Calculations on monoclinic YAgW<sub>2</sub>O<sub>8</sub> (P2/c) with r2SCAN yield an energy above the convex hull of 24 meV/atom, an atomisation energy per atom of 6.25 eV per atom, a D<sub>calc</sub> of 7.52 g/cm^3 and a formation energy with SOC of -2.438 eV per atom.
With r2SCAN, we obtain for triclinic Ag<sub>4</sub>TeSe<sub>2</sub> (P1) an energy above the convex hull of 38 meV/atom, an atomisation energy per atom of 2.76 eV per atom, a D<sub>calc</sub> of 7.25 g/cm^3 and a formation energy with SOC of -0.072 eV per atom.
With r2SCAN, we obtain for monoclinic Ca<sub>2</sub>ZnAsN (P2<sub>1</sub>/m) an energy above the convex hull of 0.0 meV/atom, an atomisation energy per atom of 3.71 eV per atom and a D<sub>calc</sub> of 3.98 g/cm^3.
Calculations on monoclinic C<sub>6</sub>H<sub>6</sub>NO<sub>6</sub>PZn (P2<sub>1</sub>/m) with r2SCAN+rVV10 yield an energy above the convex hull of 183 meV/atom, an atomisation energy per atom of 5.00 eV per atom and a D<sub>calc</sub> of 2.23 g/cm^3.
Calculations on monoclinic Li3Dy2TmSe6 (C2/m) with r2SCAN (remark: 4f levels left out) yield an energy above the convex hull of 0.0 meV/atom and a D<sub>calc</sub> of 5.98 g/cm^3.
Experimentally, KICl4 (monoclinic, H0_10, P21/c) has a formation enthalpy of -570 kJ/mol (298 K). With r2SCAN+rVV10, we obtain for tetragonal KICl<sub>4</sub> (I4/mcm) an energy above the convex hull of 0.0 meV/atom, an atomisation energy per atom of 2.32 eV per atom, a D<sub>calc</sub> of 2.78 g/cm^3 and a formation energy with SOC of -1.056 eV per atom.
Calculations on rhombohedral CsRhF<sub>6</sub> (R-3) with r2SCAN yield an energy above the convex hull of 0.0 meV/atom, an atomisation energy per atom of 3.51 eV per atom and a D<sub>calc</sub> of 4.17 g/cm^3.
Calculations on monoclinic Sr<sub>2</sub>CeTcO<sub>6</sub> (P2<sub>1</sub>/c) with r2SCAN yield an energy above the convex hull of 34 meV/atom, an atomisation energy per atom of 6.00 eV per atom and a D<sub>calc</sub> of 5.95 g/cm^3.
Calculations on tetragonal Co<sub>2</sub>IrO<sub>6</sub> (P4<sub>2</sub>/mnm) with r2SCAN+U yield an energy above the convex hull of 7 meV/atom, a D<sub>calc</sub> of 8.05 g/cm^3 and a formation energy with SOC of -1.049 eV per atom.
With r2SCAN+rVV10, we obtain for monoclinic CsCl<sub>5</sub> (C2/m) an energy above the convex hull of 0.0 meV/atom, an atomisation energy per atom of 2.19 eV per atom and a D<sub>calc</sub> of 2.86 g/cm^3.
Calculations on hexagonal Ca<sub>4</sub>Cu<sub>3</sub>Zn<sub>2</sub>As<sub>5</sub> (P6<sub>3</sub>/mmc) with r2SCAN yield an energy above the convex hull of 0.0 meV/atom, an atomisation energy per atom of 3.56 eV per atom and a D<sub>calc</sub> of 5.04 g/cm^3.
With r2SCAN+U, we obtain for orthorhombic RbCaVF<sub>6</sub> (Imma) an energy above the convex hull of 31 meV/atom and a D<sub>calc</sub> of 3.42 g/cm^3.
With r2SCAN+U, we obtain for monoclinic Ac<sub>2</sub>ScMoO<sub>6</sub> (P2<sub>1</sub>/c) an energy above the convex hull of 0.0 meV/atom, a D<sub>calc</sub> of 8.19 g/cm^3 and a formation energy with SOC of -3.428 eV per atom.
With r2SCAN+rVV10, we obtain for cubic Cs<sub>2</sub>PaUS<sub>6</sub> (Fm-3m) an energy above the convex hull of 0.0 meV/atom, an atomisation energy per atom of 5.05 eV per atom, a D<sub>calc</sub> of 5.34 g/cm^3 and a formation energy with SOC of -1.770 eV per atom.
With r2SCAN+rVV10, we obtain for Tl3SnCl7 (Cm) an energy above the convex hull of 81 meV/atom, an atomisation energy per atom of 3.00 eV per atom, a D<sub>calc</sub> of 4.73 g/cm^3 and a formation energy with SOC of -1.161 eV per atom.
With r2SCAN, we obtain for monoclinic ordered FeSe<sub>0.5</sub>S<sub>1.5</sub> (Pm) an energy above the convex hull of 31 meV/atom, an atomisation energy per atom of 3.89 eV per atom and a D<sub>calc</sub> of 5.58 g/cm^3.
Calculations on CsTaSiSe5 (P-1) with r2SCAN+rVV10 yield an energy above the convex hull of 0.0 meV/atom, an atomisation energy per atom of 4.37 eV per atom, a D<sub>calc</sub> of 5.37 g/cm^3 and a formation energy with SOC of -0.937 eV per atom.
Calculations on trigonal NaCaTmBr<sub>6</sub> (P-31c) with r2SCAN+rVV10 (remark: 4f levels left out) yield an energy above the convex hull of 0.0 meV/atom and a D<sub>calc</sub> of 4.19 g/cm^3.
Calculations on Ba2HoPaO6 (Fm-3m) with r2SCAN (remark: 4f levels left out) yield an energy above the convex hull of 0.0 meV/atom and a D<sub>calc</sub> of 7.53 g/cm^3.
With r2SCAN, we obtain for orthorhombic YCuSnS3 (Ama2) an energy above the convex hull of 28 meV/atom, an atomisation energy per atom of 4.56 eV per atom, a D<sub>calc</sub> of 4.61 g/cm^3 and a formation energy with SOC of -1.204 eV per atom.
Calculations on cubic Ba<sub>8</sub>EuB<sub>6</sub>N<sub>12</sub> (Pm-3m) with r2SCAN yield an energy above the convex hull of 0.0 meV/atom, an atomisation energy per atom of 5.42 eV per atom and a D<sub>calc</sub> of 4.89 g/cm^3.
Calculations on LiGaSnO4 (Imma) with r2SCAN yield an energy above the convex hull of 43 meV/atom, an atomisation energy per atom of 4.74 eV per atom, a D<sub>calc</sub> of 5.50 g/cm^3 and a formation energy with SOC of -2.021 eV per atom.
Calculations on triclinic Ta<sub>2</sub>Se<sub>3</sub>S<sub>6</sub> (P-1) with r2SCAN+rVV10 yield an energy above the convex hull of 86 meV/atom, an atomisation energy per atom of 4.55 eV per atom, a D<sub>calc</sub> of 4.68 g/cm^3 and a formation energy with SOC of -0.613 eV per atom.
Calculations on monoclinic K<sub>3</sub>VO(CO<sub>3</sub>)(O<sub>2</sub>)<sub>2</sub> (Cm) with r2SCAN yield an energy above the convex hull of 56 meV/atom, an atomisation energy per atom of 4.70 eV per atom and a D<sub>calc</sub> of 2.66 g/cm^3.
With r2SCAN, we obtain for trigonal BaPtV<sub>2</sub>O<sub>8</sub> (P-3) an energy above the convex hull of 12 meV/atom, an atomisation energy per atom of 5.59 eV per atom, a D<sub>calc</sub> of 5.39 g/cm^3 and a formation energy with SOC of -2.286 eV per atom.
With r2SCAN+U+rVV10, we obtain for WHCl6 (P-1) an energy above the convex hull of 33 meV/atom and a D<sub>calc</sub> of 3.62 g/cm^3.
Calculations on Ba2LuS3Br (P4/nmm) with r2SCAN+rVV10 yield an energy above the convex hull of 35 meV/atom, an atomisation energy per atom of 5.26 eV per atom and a D<sub>calc</sub> of 4.97 g/cm^3.
With r2SCAN+U, we obtain for monoclinic CaFe(SO<sub>4</sub>)<sub>2</sub> (C2/m) an energy above the convex hull of 59 meV/atom and a D<sub>calc</sub> of 3.14 g/cm^3.
With r2SCAN+rVV10, we obtain for orthorhombic Na<sub>4</sub>Ba<sub>2</sub>SrAs<sub>4</sub> (Immm) an energy above the convex hull of 17 meV/atom, an atomisation energy per atom of 3.07 eV per atom and a D<sub>calc</sub> of 4.27 g/cm^3.
Calculations on hexagonal LaSiO<sub>3</sub>F (P-62c) with r2SCAN yield an energy above the convex hull of 0.0 meV/atom, an atomisation energy per atom of 6.64 eV per atom and a D<sub>calc</sub> of 4.93 g/cm^3.
Calculations on orthorhombic Li(NH<sub>3</sub>)<sub>2</sub>NH<sub>2</sub> (C222<sub>1</sub>) with r2SCAN+rVV10 yield an energy above the convex hull of 20 meV/atom, an atomisation energy per atom of 3.31 eV per atom and a D<sub>calc</sub> of 1.08 g/cm^3.
With r2SCAN, we obtain for FrSc(SeO4)2 (P-3) an energy above the convex hull of 0.0 meV/atom, a D<sub>calc</sub> of 4.19 g/cm^3 and a formation energy with SOC of -1.649 eV per atom.